Simulation summary

body-centered cubic Ta was studied in LAK, where its conventional cell volume equals 37.93 Å³ and its number of atoms in the cell equals 2.
Co4 Mo1 Ta1 in F-43m was studied in SevenNet-l3i5 (machine-learned potential), where its unit cell volume equals 297.4 Å³, its number of atoms in the cell equals 24 and its volume per atom equals 12.39 Å³.
Within r2SCAN+SOC, C1 Rh1 W2 in P63/mmc is found to have a cell volume (Z = 2) of 103.9 Å³.
Within optB88-vdW, N3 Nb1 Ta2 in P-6 is found to have a unit cell volume (Z = 1) of 69.41 Å³.